{"formula": "Rb2SbCl6", "sg": "Fm-3m", "xc": "PBE", "density of states within about 0.2 eV of the Fermi level [states/eV per atom]": 0.360}
{"formula": "LaInGe", "sg": "P63/mmc", "xc": "PBEsol", "density of states within about 0.2 eV of the Fermi level [states/eV per atom]": 0.313, "shear modulus (Hill average) [GPa]": 33.34, "Young's modulus (Hill average) [GPa]": 85.29, "Drude plasma energy (mean over directions) [eV]": 2.886, "Drude plasma energy (in the basal plane) [eV]": 3.023, "Drude plasma energy (along c) [eV]": 2.591}
{"formula": "TaWMo", "sg": "Fmm2", "case": "(010) face, t_film = 4.6 Å", "xc": "PBE", "density of states within about 0.2 eV of the Fermi level [states/eV per atom]": 1.159}
{"formula": "Pt5GaP", "sg": "P4/mmm", "xc": "r2SCAN", "density of states within about 0.2 eV of the Fermi level [states/eV per atom]": 0.142}